First-principles data

δ′-strontium metasilicate, V(Si), at (0.16, 0.09, 0.41), Wyckoff 4e, for the growth condition that minimizes the defect's E_f by r²SCAN with HSE06 band edges → defect formation energy with E_F halfway between the VBM and CBM 3.74 eV
Bi₄In₉Ga₃S₂₄ (bismuth indium gallium sulfide) [Pm] by r²SCAN+rVV10 → formation energy -0.71 eV atom⁻¹
intermetallic PdCuZn [P2₁/m] by r²SCAN → main component V_zz of the EFG tensor at Pd 1.34 ×10²¹ V/m², Pd-site field-gradient asymmetry parameter 0.63, modulus of the palladium nuclear quadrupole coupling e²Qq/h 21.3 MHz, highest pure quadrupole resonance frequency of palladium 6.00 MHz, main component V_zz of the EFG tensor at Cu -1.09 ×10²¹ V/m², Cu-site field-gradient asymmetry parameter 0.43
Ga₂Au₂SiO₄ [P4̄] by r²SCAN → theoretical density 8.03 g/cm³, ΔE vs. competing phases 398 meV/atom, cohesive energy (E_coh) 4.59 eV atom⁻¹
niobium diantimonide (NbSb₂) [C2/m], electron carriers by r²SCAN + spin-orbit coupling (remark: The undoped crystal's own electrons and holes change the coefficient by 10 μV/K or more up to 10²⁰ per cm³ at 300 K, up to 10²⁰ at 600 K and up to 10²¹ at 900 K, and the second set's often at heavier doping and lower temperature too. Those values hang on the overlap, and on giving electrons and holes the same relaxation time. HSE06 gives these bands no gap) → thermoelectric power at 900 K and a carrier density of 1e+18 cm⁻³ -20 μV K⁻¹, thermoelectric power at 900 K and a carrier density of 1e+19 cm⁻³ -20 μV K⁻¹, thermoelectric power at 900 K and a carrier density of 1e+20 cm⁻³ -29 μV K⁻¹, thermoelectric power at 900 K and a carrier density of 1e+21 cm⁻³ -57 μV K⁻¹
copper trifluoride (CuF₃) [C2/m] by r²SCAN+rVV10 → electron effective mass along a 6.1 mₑ, effective electron mass in the b direction 6.5 mₑ
Sr₂Fe₂P₃O₁₂F₂ [P1̄] by r²SCAN+U → 3d orbital population per Fe atom (occupied states) 5.6, centroid of the occupied Fe 3d PDOS (E_VBM = 0) -5.75 eV, 3p orbital population per P atom (occupied states) 1.0, centroid of the occupied P 3p PDOS (E_VBM = 0) -4.93 eV, 2p orbital population per O atom (occupied states) 5.1, centroid of the occupied O 2p PDOS (E_VBM = 0) -2.79 eV
intermetallic WCu₂Ni [I4/mmm] by PBEsol → density of states N(E) averaged over approximately E_F ± 0.2 eV 0.632 states/eV per atom, ⟨v_F⟩ 2.796 10⁵ m/s, G_VRH 73.32 GPa, Hill-averaged Young's modulus 199.2 GPa, C11 311.4 GPa, C12 182.6 GPa
corderoite (Hg₃S₂Cl₂) by r²SCAN and r²SCAN+rVV10 → total (electronic + ionic) dielectric constant 12.6
BaNiZr₂N₄ (barium nickel zirconium nitride) [Cmcm] by r²SCAN → mean Ba Bader volume 21.4 Å3, mean Ni Bader volume 9.5 Å3, mean Zr Bader volume 11.3 Å3, mean N Bader volume 13.9 Å3
Ta11Ga4 [P2/m] by r²SCAN → ω_p 1.83 eV, v_F,rms 1.94 ×10⁵ m/s, product of resistivity and mean free path 30.9 ×10⁻¹⁶ Ω m², lowest plasma frequency ω_p 1.65 eV, ω_p,max 1.93 eV, ρλ along the most favorable axis 27.9 ×10⁻¹⁶ Ω m²
magnesium germanium diphosphide (MgGeP₂) [I4̄2d], +1% biaxial strain parallel to (100) by SevenNet-0 (machine-learned potential) → lowest optical phonon frequency at Γ (imaginary shown as negative) 102.6 cm-1